First-principles data

GaAl5As6 (Pmm2, orthorhombic) by PET-OMAD-S (machine-learned potential) → volume of the conventional unit cell 274.5 Å³, number of atoms in the cell 12, volume per atom 22.88 Å³
PrRhSi2 (Cmcm, orthorhombic) by DFT (r2SCAN) → volume of the unit cell 301.9 Å³, number of atoms in the cell 16
In4Ga2Sb3As3 (Cm, monoclinic) by DFT (PBEsol) → volume of the conventional unit cell (Z = 2) 705.0 Å³
Ca2Ge3O8 (C2/m) by DFT (PBEsol) → conventional cell volume 303.8 Å³, number of atoms in the cell 26, volume per atom 11.68 Å³